Computed values

K4Pu2Br9 (P-3c1) by r2SCAN+U → energy above the hull (EAH) 4 meV per atom, mass density 3.84 g/cm^3
Ag3CuS2 (I41/amd) by r2SCAN meta-GGA → energy above the hull (EAH) 31 meV per atom, cohesion energy 3.20 eV/atom, mass density 6.82 g/cm^3; vs observed: density = 6.76 g/cm³ (jalpaite)
RaMg2OsH8 (P4_2/mmc, No. 131) by r2SCAN meta-GGA → energy above the hull (EAH) 0.0 meV per atom, cohesion energy 3.12 eV/atom, mass density 5.69 g/cm^3, ΔEf with SOC -0.477 eV/atom
hexagonal YH3 (P-3c1, No. 165) by r2SCAN meta-GGA → energy above the hull (EAH) 0.0 meV per atom, cohesion energy 3.50 eV/atom, mass density 3.99 g/cm^3; vs observed: density = 3.946 g/cm³ (hexagonal)
Zr3SiO8 (I-42m) by r2SCAN meta-GGA → energy above the hull (EAH) 47 meV per atom, cohesion energy 7.24 eV/atom, mass density 5.53 g/cm^3
Gd2FeSbO7 (Imma, No. 74) by r2SCAN+U → energy above the hull (EAH) 0.0 meV per atom, mass density 7.30 g/cm^3, ΔEf with SOC -2.744 eV/atom
AgClF (C2/c, No. 15) by r2SCAN meta-GGA → energy above the hull (EAH) 4 meV per atom, cohesion energy 2.61 eV/atom, mass density 4.47 g/cm^3
MgGa4S7 (Pmn21) by r2SCAN meta-GGA → energy above the hull (EAH) 79 meV per atom, cohesion energy 3.70 eV/atom, mass density 3.07 g/cm^3